Simulation summary

Task: estimate the PBEsol result for Ba2SnGe (space group No. 38) (+2.25% biaxial strain in the (001) plane).
Answer: lowest zone-centre optic mode frequency (negative when imaginary) 61.48 1/cm

Task: estimate the PET-OMAD-S+D3(BJ) (machine-learned potential) result for AgAuCl4 (silver tetrachloroaurate) (space group No. 15).
Answer: lowest zone-centre optic mode frequency (negative when imaginary) 28.87 1/cm

Task: estimate the r²SCAN result for Ba3OSe2 (space group No. 164).
Answer: lowest zone-centre optic mode frequency (negative when imaginary) 47.12 1/cm

Task: estimate the r²SCAN result for Ga2O3 (space group Pbcn) (-2% uniaxial strain along [001]).
Answer: lowest zone-centre optic mode frequency (negative when imaginary) 138.5 1/cm

Q: What does SevenNet-0 (machine-learned potential) give for CdHfN2 (space group No. 156)?
A: The lowest zone-centre optic mode frequency (negative when imaginary) is 55.52 1/cm.

Task: estimate the PET-OMat-S (machine-learned potential) result for Ca2PdRh (space group Fm-3m).
Answer: lowest zone-centre optic mode frequency (negative when imaginary) 82.70 1/cm

Task: estimate the r²SCAN result for IrAuCu2 (space group No. 160).
Answer: lowest zone-centre optic mode frequency (negative when imaginary) 49.89 1/cm

Q: What does PET-OMat-S (machine-learned potential) give for HfCrN (space group P4/nmm)?
A: The lowest zone-centre optic mode frequency (negative when imaginary) is 105.8 1/cm.

Task: estimate the PET-OMat-S+D3(BJ) (machine-learned potential) result for In2Ga4AsP3Sb2 (space group C2) (on the lattice of In2Al4AsP3Sb2).
Answer: lowest zone-centre optic mode frequency (negative when imaginary) 39.96 1/cm

Q: What does PBEsol give for Cd3HgSeTe3 (space group No. 38)?
A: The lowest zone-centre optic mode frequency (negative when imaginary) is 18.76 1/cm.

Task: estimate the r²SCAN result for Ba2HgAuAs2 (space group No. 187).
Answer: lowest zone-centre optic mode frequency (negative when imaginary) -48.92 1/cm

Q: What does r²SCAN give for Ba2CoAl (space group No. 160) (on the lattice of Ba2CoGa)?
A: The lowest zone-centre optic mode frequency (negative when imaginary) is 36.41 1/cm.